Calculated properties

Within r2SCAN, Gd4SiTe3 (I4/mmm) is found to have a magnetization M of 0.00 μB per atom.
CrMnB (Fddd) was studied in r2SCAN, where its Cr 3d projected DOS at the Fermi level (states/eV per Cr atom) equals 1.18, its Mn 3d projected DOS at the Fermi level (states/eV per Mn atom) equals 0.91 and its B 2p projected DOS at the Fermi level (states/eV per B atom) equals 0.10.